Computed values

Compound, Symmetry, Case, Method, Remark, net magnetization [Bohr magnetons per atom], experimental value
CsNaTcI6, P312, -, r2SCAN+rVV10, -, 0.00, -
CuWNO6, P-1, -, r2SCAN+rVV10, the magnetic order is undecided, 0.11, -
TiMoC2, P63/mmc, -, r2SCAN, -, 0.00, -
VCrRuSi, F-43m, -, r2SCAN, -, 0.25, -
CsSrFe3O6, P21, -, r2SCAN+U, -, 0.00, -
AcFePuO6, P312, -, r2SCAN+U, -, 0.00, -
V5Cr, P4/mmm, on the lattice of Ta5Cr, PBEsol, doubtful, 0.00, -
Cu2Zn3O4, Pc, -, r2SCAN, -, 0.00, -
CoPdGa2, P4/mmm, -, r2SCAN, -, 0.25, -
PtTi2O6, Pnnm, -, r2SCAN, -, 0.00, -
Co3Ni12Ir, P4/mmm, -, r2SCAN, -, 0.97, -
Ag6ZnF12, R-3, -, r2SCAN, -, 0.21, -
Cs4KLiFe2F12, R-3m, -, r2SCAN+U, -, 0.00, -
CuFeS2, I-4, uniaxially strained by +3% along [001], optB88-vdW, -, 0.00, -
AgIn2AsTe2, I-4m2, -, PBE0, -, 0.00, -
Na2CuVF7, Pnma, -, r2SCAN+U, -, 0.09, -
InAl3N4, Pmn21, -, HSEsol, -, 0.00, -
V2OH2F2, C2/c, +1.2% shear deformation between [010] and [001], optB88-vdW, -, 0.57, -
Cs2NaFeH6, P-3m1, "(11-20) face, film thickness 12.3 Å", PBEsol, -, 0.10, -
NaMn2O3, P-31m, -, r2SCAN+U, the magnetic order is undecided, 0.67, -
Mg3HfCo8, P3m1, -, MS-B86bl, -, 0.91, -
MnFeCo3Ni3, C2/m, -, r2SCAN, -, 1.73, -
MgV3O8, Cm, -, r2SCAN+U, -, 0.08, -
monoclinic BiCrO3, -, -, r2SCAN+U, -, 0.00, "saturation moment per atom = 0.01 μB (in a saturating field, approximate weak net moment of antiferromagnet, below 120 K)"
C12H24Ba2Cl2N4NiO18, P-1, -, r2SCAN+U+rVV10, -, 0.03, -
Ru7Co, R-3m, -, r2SCAN, -, 0.55, -
PbMnIn2Br6, P21/c, -, r2SCAN+U+rVV10, -, 0.00, -
PuFeAl4, Pmma, -, r2SCAN, -, 0.00, -
MoCo2, Immm, -, r2SCAN+rVV10, -, 0.80, -
TiMnSb, P4/nmm, -, r2SCAN, -, 0.00, -
Mn2NiCuSb2, R3m, -, r2SCAN, -, 1.50, -
MgSnO3, P-31c, -, r2SCAN, -, 0.00, -